CuSi$_{2}$P$_{3}$ (space group Cmc2$_{1}$) by r²SCAN+rVV10 → cell volume V (Z = 4) 425.5 Å³
Y$_{2}$AsSe (space group Pmmn) by PBEsol → volume of the unit cell 187.7 Å³, number of atoms in the cell 8, volume per atom 23.47 Å³
copper indium aluminum selenide Cu$_{2}$InAlSe$_{4}$ (space group Fmm2) by PET-OMat-S (machine-learned potential) → unit cell volume 757.2 Å³, number of formula units Z 4
K-Cu-Sn compound KCu$_{4}$Sn$_{2}$ (space group R$\bar{3}$m) by r2SCAN → unit-cell volume (hexagonal axes) 437.6 Å³, number of atoms in the cell 21
C4H20Cl4CoN2O4 (space group P-1) by r²SCAN+U+rVV10 → unit cell volume (35 atoms) 336.3 Å³
MgCN$_{2}$ (space group R$\bar{3}$m) by TM → unit cell volume (hexagonal axes, Z = 3) 128.8 Å³
TaGaSeCl$_{4}$ (space group C2) by r²SCAN+SOC → volume of the conventional unit cell 396.5 Å³, number of formula units Z 2, volume per atom 28.32 Å³
lanthanum indium scandium telluride LaInSc$_{2}$Te$_{2}$ (space group P4mm) by PET-OMAD-S (machine-learned potential) → unit cell volume (Z = 1) 160.8 Å³
copper bismuth oxide CuBiO$_{4}$ (space group I$\bar{4}$) by PBEsol → volume of the conventional unit cell 167.4 Å³, number of formula units Z 2
Nb2Sn (space group P63/mmc) by PBEsol → unit cell volume 111.7 Å³, number of formula units Z 2
Ni3PtAg5 (space group Imm2) by PBEsol → unit cell volume 259.6 Å³, number of atoms in the cell 18, volume per atom 14.42 Å³
sodium niobium sulfide NaNb$_{3}$S$_{6}$ (space group P$\bar{3}$1m) by r2SCAN → volume of the unit cell (Z = 4) 833.2 Å³
Ga3AlN2As2 (space group Pm) by PBEsol → conventional cell volume (8 atoms) 130.9 Å³
Pt$_{2}$NBr (space group P$\bar{4}$m2) by optB88-vdW → unit cell volume (Z = 1) 68.90 Å³
Mg-Pt-Co-Ni compound Mg$_{3}$Pt$_{6}$CoNi$_{2}$ (space group C2/m) by r²SCAN+rVV10 → unit cell volume (24 atoms) 337.0 Å³
Ta-W-Ru compound TaW$_{2}$Ru (space group C2/m) by r²SCAN+rVV10+SOC → unit cell volume 125.3 Å³, number of formula units Z 2
C6H6Br2N2O (space group P-1) by r²SCAN+D3(BJ) → volume of the conventional unit cell 400.8 Å³, number of atoms in the cell 34
zirconium rhenium aluminum carbide Zr$_{36}$ReAl$_{17}$C$_{18}$ (space group P$\bar{6}$m2) by r2SCAN → unit cell volume (Z = 1) 1243 Å³, volume per atom 17.27 Å³
Cu$_{2}$Al$_{2}$Se$_{3}$S (space group C2) by HSE06 → unit cell volume 337.0 Å³, number of formula units Z 2, volume per atom 21.06 Å³
barium titanium sulfide BaTi$_{3}$S$_{6}$ (space group P$\bar{3}$1m) by PBE → unit cell volume (Z = 1) 237.5 Å³
Ca-Be-Ga compound CaBeGa (space group P$\bar{6}$m2) by PBEsol → unit-cell volume (Z = 1) 56.19 Å³
ruthenium silicide RuSi (space group Pnma) by OFR2 → cell volume (Z = 4) 106.9 Å³, volume per atom 13.37 Å³
Ho(OH)$_{2}$Cl (space group P2$_{1}$/m) by r²SCAN+rVV10 → cell volume (12 atoms) 137.2 Å³
BaCa3Se4 (space group Pm-3m) by PET-OMAD-S (machine-learned potential) → volume of the unit cell 227.4 Å³, number of formula units Z 1